First-principles data

Crystal; Space group; Functional; Result
ScRhNi₂; P4/mmm; r2SCAN+rVV10; "volume of the conventional unit cell (4 atoms) 52.67 Å³; volume per atom 13.17 Å³"
Nd₂Au₅Zn₅; Pmmm; DFT-r2SCAN; "unit cell volume 227.0 Å³; number of atoms in the cell 12"